| compound | symmetry | method | remark | total spin moment [μB per formula unit] |
|---|---|---|---|---|
| AgMnAs | P4/nmm | DFT-PBE | - | 0.00 |
| Mn2Co3Tl | Cmmm | rev-vdW-DF2 | another spin order may be lower | 9.23 |
| SrPd2Zn2 | I4/mmm | r²SCAN+rVV10 | - | 0.00 |
| Mg5Ni4Ag | P4/mmm | DFT (r2SCAN) | - | 0.00 |
| Ac2NiHfO6 | P21/c | DFT (r2SCAN) | - | 0.00 |
| MgY5Mn3Ni3 | Imm2 | DFT (r2SCAN) | another spin order may be lower | 12.26 |
| MnRh3Al2 | P4/mmm | DFT-PBEsol | not the ground state | 4.43 |
| cadmium stannate | Pbca | DFT (r2SCAN) | - | 0.00 |